1. Fe2YLuLi2H12 (I-42d, tetragonal): r2SCAN meta-GGA unit-cell volume (72 atoms) 565.9 Å³
2. Li2ZrSe2S (Immm): r2SCAN meta-GGA unit-cell volume 236.5 Å³, number of formula units Z 2
3. FeMnLi2O4 (P2, monoclinic): DFT (PBEsol) unit-cell volume 69.28 Å³, number of atoms in the cell 8
4. tetragonal Pb2CsBr5 (I4/mcm, tetragonal): optB88-vdW unit-cell volume (32 atoms) 1087 Å³
5. ordered Ga0.8Al0.2P (R3m, rhombohedral): GFN1-xTB (tight binding) unit-cell volume (hexagonal axes) 668.1 Å³, number of atoms in the cell 30
6. CuLuO3 (P63cm, hexagonal): r2SCAN+U unit-cell volume (30 atoms) 350.7 Å³
7. Pt2PdTa (Pmmn, orthorhombic): r2SCAN meta-GGA unit-cell volume 123.4 Å³, number of formula units Z 2
8. RhScMg (P-62m, hexagonal): MACE-MPA-0 (machine-learned potential) unit-cell volume (9 atoms) 166.2 Å³
9. HfTiV2Se8 (C2/m): rVV10 unit-cell volume 541.9 Å³, number of formula units Z 2
10. CdZn3SSe2Te (P1, triclinic): Stillinger-Weber (force field) unit-cell volume 197.2 Å³, number of formula units Z 1
11. Al2Ni (Immm, orthorhombic): MEAM (force field) unit-cell volume (Z = 2) 79.94 Å³, volume per atom 13.32 Å³
12. Nb6CP5 (P2/m, monoclinic): SevenNet-l3i5 (machine-learned potential) unit-cell volume (Z = 1) 188.9 Å³
13. GaB3As4 (P-43m, cubic): DFT (PBE) unit-cell volume (8 atoms) 132.8 Å³, volume per atom 16.60 Å³
14. Sn3S2Te4 (P3m1): rev-vdW-DF2 unit-cell volume 254.8 Å³, number of atoms in the cell 9
15. barium fluoride (P-62m, hexagonal): DFT-LDA unit-cell volume (Z = 3) 150.6 Å³
16. LaCaSi2 (Amm2, orthorhombic): DFT (PBEsol) unit-cell volume (Z = 2) 190.7 Å³, volume per atom 23.84 Å³
17. HgB4As4S (I-4, tetragonal): r2SCAN+rVV10 unit-cell volume 307.4 Å³, number of atoms in the cell 20, volume per atom 15.37 Å³
18. S (P3221): DFT-LDA (remark: doubtful: it relaxed to a cell whose proportions differ from the given one's by over 8%) unit-cell volume 191.4 Å³, number of atoms in the cell 9
19. double perovskite Cs2AgInBr6 (Fm-3m): PET-MAD-S 1.6 (machine-learned potential) unit-cell volume (Z = 4) 1350 Å³
20. VNbSc2O7 (Cm, monoclinic): PET-OMat-S (machine-learned potential) unit-cell volume (Z = 2) 310.8 Å³
21. moncheite (platinum ditelluride): r2SCAN+rVV10 unit-cell volume (Z = 1) 74.67 Å³
22. MnAs (P63/mmc): r2SCAN meta-GGA unit-cell volume (8 atoms) 143.0 Å³
23. Be4TeO3 (P-43m, cubic): rMS-RPBEl unit-cell volume 85.48 Å³, number of atoms in the cell 8
24. Ti6SiN4 (Cmcm): r2SCAN meta-GGA unit-cell volume 488.0 Å³, number of formula units Z 4